Formula, Symmetry, Method, Result
orthorhombic Mo3B, "Cmcm, orthorhombic", r2SCAN meta-GGA, "bare conduction-electron plasma energy E_p 4.40 eV; minimum principal-axis bare plasma energy ħω_p,min 3.97 eV; solar absorptance α_s (opaque) 38 %; luminous transmittance of a 10 nm thick film 14 %; spectral width of the indefinite-permittivity range 0.00 eV; interband ε_2 averaged over 800–2500 nm 53"
tetragonal Ru5Hf2GeB2, "P4/mbm, tetragonal", r2SCAN meta-GGA, "bare conduction-electron plasma energy E_p 3.39 eV; minimum principal-axis bare plasma energy ħω_p,min 2.19 eV; position of the lowest plasmon resonance 22.36 eV; solar absorptance α_s (opaque) 51 %; luminous transmittance of a 10 nm thick film 24 %; spectral width of the indefinite-permittivity range 0.00 eV"
Mg5Cu4Zn, P4/mmm, r2SCAN meta-GGA, "bare conduction-electron plasma energy E_p 7.84 eV; minimum principal-axis bare plasma energy ħω_p,min 7.53 eV; position of the lowest plasmon resonance 12.05 eV; plasmonic quality factor −ε_1/ε_2 at 633 nm 1.5; solar absorptance α_s (opaque) 17 %; luminous transmittance of a 10 nm thick film 22 %"
tetragonal Bi2Sc2Ca2As, "I4/mmm, tetragonal", r²SCAN+rVV10, "bare conduction-electron plasma energy E_p 2.29 eV; minimum principal-axis bare plasma energy ħω_p,min 0.91 eV; position of the lowest plasmon resonance 13.30 eV; solar absorptance α_s (opaque) 60 %; luminous transmittance of a 10 nm thick film 36 %; spectral width of the indefinite-permittivity range 0.18 eV"
Sr2Pd6ZnSi, C2/m, r2SCAN meta-GGA, "bare conduction-electron plasma energy E_p 3.47 eV; minimum principal-axis bare plasma energy ħω_p,min 2.98 eV; position of the lowest plasmon resonance 9.37 eV; solar absorptance α_s (opaque) 46 %; luminous transmittance of a 10 nm thick film 27 %; spectral width of the indefinite-permittivity range 0.00 eV"
hexagonal Ga4Ni6La, "P-6m2, hexagonal", r2SCAN meta-GGA, "bare conduction-electron plasma energy E_p 3.43 eV; minimum principal-axis bare plasma energy ħω_p,min 3.25 eV; position of the lowest plasmon resonance 14.45 eV; plasmonic quality factor −ε_1/ε_2 at 633 nm 0.32; solar absorptance α_s (opaque) 41 %; luminous transmittance of a 10 nm thick film 29 %"
Ru5Al4Ge, P4/mmm, r2SCAN meta-GGA, "bare conduction-electron plasma energy E_p 7.08 eV; minimum principal-axis bare plasma energy ħω_p,min 6.36 eV; solar absorptance α_s (opaque) 36 %; luminous transmittance of a 10 nm thick film 56 %; interband ε_2 averaged over 800–2500 nm 4.4"
rhombohedral ordered W1.5Mo1.5Al, "R32, rhombohedral", r2SCAN meta-GGA, bare conduction-electron plasma energy E_p 4.31 eV; position of the lowest plasmon resonance 22.02 eV; solar absorptance α_s (opaque) 40 %; luminous transmittance of a 10 nm thick film 14 %; spectral width of the indefinite-permittivity range 0.00 eV; interband ε_2 averaged over 800–2500 nm 44
rhombohedral Y3C2, "R-3c, rhombohedral", r2SCAN meta-GGA, "bare conduction-electron plasma energy E_p 1.89 eV; minimum principal-axis bare plasma energy ħω_p,min 1.13 eV; position of the lowest plasmon resonance 11.42 eV; solar absorptance α_s (opaque) 60 %; luminous transmittance of a 10 nm thick film 38 %; spectral width of the indefinite-permittivity range 0.03 eV"
monoclinic InSbTe2, "P2_1/m, monoclinic", r²SCAN+rVV10, "bare conduction-electron plasma energy E_p 3.01 eV; minimum principal-axis bare plasma energy ħω_p,min 0.82 eV; position of the lowest plasmon resonance 14.92 eV; plasmonic quality factor −ε_1/ε_2 at 633 nm 0.25; solar absorptance α_s (opaque) 31 %"
orthorhombic Al4IrRhSc2, "Amm2, orthorhombic", r2SCAN meta-GGA, "bare conduction-electron plasma energy E_p 4.37 eV; minimum principal-axis bare plasma energy ħω_p,min 4.15 eV; position of the lowest plasmon resonance 17.06 eV; plasmonic quality factor −ε_1/ε_2 at 633 nm 0.21; solar absorptance α_s (opaque) 41 %; luminous transmittance of a 10 nm thick film 30 %"
MnN, P63/mmc, r2SCAN meta-GGA, bare conduction-electron plasma energy E_p 3.35 eV; position of the lowest plasmon resonance 10.82 eV; solar absorptance α_s (opaque) 49 %; luminous transmittance of a 10 nm thick film 34 %; interband ε_2 averaged over 800–2500 nm 27
orthorhombic ordered Mg0.5Zn2.5Pt, "Immm, orthorhombic", r2SCAN meta-GGA, "bare conduction-electron plasma energy E_p 6.13 eV; minimum principal-axis bare plasma energy ħω_p,min 4.98 eV; position of the lowest plasmon resonance 13.11 eV; plasmonic quality factor −ε_1/ε_2 at 633 nm 0.83; solar absorptance α_s (opaque) 29 %; luminous transmittance of a 10 nm thick film 29 %"
tetragonal Cu2CaGe2, "I4/mmm, tetragonal", r2SCAN meta-GGA, "bare conduction-electron plasma energy E_p 5.99 eV; minimum principal-axis bare plasma energy ħω_p,min 5.47 eV; position of the lowest plasmon resonance 15.23 eV; solar absorptance α_s (opaque) 43 %; luminous transmittance of a 10 nm thick film 42 %; spectral width of the indefinite-permittivity range 0.00 eV"
CaBe2Ge2-type Ni2PrAs2, -, r2SCAN meta-GGA, "bare conduction-electron plasma energy E_p 3.93 eV; minimum principal-axis bare plasma energy ħω_p,min 3.17 eV; position of the lowest plasmon resonance 17.06 eV; solar absorptance α_s (opaque) 45 %; luminous transmittance of a 10 nm thick film 26 %; spectral width of the indefinite-permittivity range 0.00 eV"
tetragonal Sn8PdCa2, "P4/mmm, tetragonal", r2SCAN meta-GGA, "bare conduction-electron plasma energy E_p 4.46 eV; minimum principal-axis bare plasma energy ħω_p,min 4.37 eV; position of the lowest plasmon resonance 13.29 eV; plasmonic quality factor −ε_1/ε_2 at 633 nm 1.1; solar absorptance α_s (opaque) 22 %; luminous transmittance of a 10 nm thick film 18 %"
monoclinic Bi3Ba4TlO12, "C2/m, monoclinic", r2SCAN meta-GGA, "bare conduction-electron plasma energy E_p 1.69 eV; minimum principal-axis bare plasma energy ħω_p,min 1.59 eV; position of the lowest plasmon resonance 0.59 eV; interband absorption onset energy 0.92 eV; width Δ(ħω) of the transparency band above the plasmon 0.33 eV; solar absorptance α_s (opaque) 77 %"
Pd3AuIn, Cmcm, r2SCAN meta-GGA, "bare conduction-electron plasma energy E_p 5.54 eV; minimum principal-axis bare plasma energy ħω_p,min 5.41 eV; plasmonic quality factor −ε_1/ε_2 at 633 nm 0.40; solar absorptance α_s (opaque) 36 %; luminous transmittance of a 10 nm thick film 28 %; spectral width of the indefinite-permittivity range 0.00 eV"
cubic Cu3Pt, "Pm-3m, cubic", r2SCAN meta-GGA, bare conduction-electron plasma energy E_p 6.82 eV; plasmonic quality factor −ε_1/ε_2 at 633 nm 0.53; solar absorptance α_s (opaque) 33 %; luminous transmittance of a 10 nm thick film 26 %; interband ε_2 averaged over 800–2500 nm 24
tetragonal Ga2Rh2Ca, "P4/mbm, tetragonal", r2SCAN meta-GGA, "bare conduction-electron plasma energy E_p 4.81 eV; minimum principal-axis bare plasma energy ħω_p,min 3.99 eV; position of the lowest plasmon resonance 14.45 eV; solar absorptance α_s (opaque) 46 %; luminous transmittance of a 10 nm thick film 32 %; spectral width of the indefinite-permittivity range 0.00 eV"
trigonal indium antimony telluride, "P-3m1, trigonal", r²SCAN+rVV10, bare conduction-electron plasma energy E_p 5.75 eV; position of the lowest plasmon resonance 14.18 eV; solar absorptance α_s (opaque) 40 %; luminous transmittance of a 10 nm thick film 15 %; spectral width of the indefinite-permittivity range 0.00 eV; interband ε_2 averaged over 800–2500 nm 13
orthorhombic Cr2PaB6, "Immm, orthorhombic", r2SCAN meta-GGA, "bare conduction-electron plasma energy E_p 3.62 eV; minimum principal-axis bare plasma energy ħω_p,min 2.72 eV; position of the lowest plasmon resonance 21.19 eV; plasmonic quality factor −ε_1/ε_2 at 633 nm 0.02; solar absorptance α_s (opaque) 42 %; luminous transmittance of a 10 nm thick film 24 %"
monoclinic Ga8Ag2Pd3, "P2/m, monoclinic", r2SCAN meta-GGA, "bare conduction-electron plasma energy E_p 5.22 eV; minimum principal-axis bare plasma energy ħω_p,min 4.50 eV; position of the lowest plasmon resonance 13.67 eV; plasmonic quality factor −ε_1/ε_2 at 633 nm 0.51; solar absorptance α_s (opaque) 29 %; luminous transmittance of a 10 nm thick film 18 %"
SrRh2P4, I4/mmm, r2SCAN meta-GGA, "bare conduction-electron plasma energy E_p 4.46 eV; minimum principal-axis bare plasma energy ħω_p,min 3.63 eV; position of the lowest plasmon resonance 15.69 eV; solar absorptance α_s (opaque) 49 %; luminous transmittance of a 10 nm thick film 37 %; spectral width of the indefinite-permittivity range 0.00 eV"